Calculated properties

Formula	Method	Volume of the unit cell (8 atoms) [Å³]
B33 NiHf	r²SCAN	127.8